Simulation summary

crystal & symmetry & system & functional & result \\
\hline
ferroelectric orthorhombic HfO$_{2}$ & - & As$_{\mathrm{i}}$ center, at the allowed chemical potentials that minimize its formation energy & r2SCAN with HSE06 band edges & formation energy with Fermi level at valence band top (charge +5) -5.69 eV; formation energy with Fermi level at valence band top (charge +1) 3.99 eV; formation energy with Fermi level at valence band top (charge 0) 7.93 eV; formation energy with Fermi level at valence band top (charge -1) 11.20 eV \\
CaTiTeO6 & P312 & La on Ca's site, in the growth that favours it most & r2SCAN with HSE06 band edges & formation energy with Fermi level at valence band top (charge +1) -2.97 eV \\
Ag1 Nb1 Rb2 S4 & Fddd, No. 70 & Ti$_{\mathrm{Nb}}$ center, at the allowed chemical potentials that minimize its formation energy & r2SCAN+rVV10 with HSE06 band edges & formation energy with Fermi level at valence band top (charge -1) 1.81 eV \\
Bi1 Rh1 Se1 & P2$_{1}$3, No. 198 & Sb$_{\mathrm{Se}}$ center, at the allowed chemical potentials that minimize its formation energy & r2SCAN with HSE06 band edges & formation energy with Fermi level at valence band top (charge 0) 1.09 eV; formation energy with Fermi level at valence band top (charge -1) 1.09 eV \\